GaIr2Ca2Ge3 in Cm, monoclinic
functional: DFT (r2SCAN)
Fermi-level density of states: 0.38 per eV per atom

AlAg5Pd6 in Cmmm, orthorhombic
functional: DFT (r2SCAN)
Fermi-level density of states: 0.20 per eV per atom

Ir2RuV3 in P4/mmm, tetragonal
functional: DFT (r2SCAN)
Fermi-level density of states: 0.86 per eV per atom

SnCu2La2Si in P-6m2, hexagonal
functional: DFT (r2SCAN)
Fermi-level density of states: 0.38 per eV per atom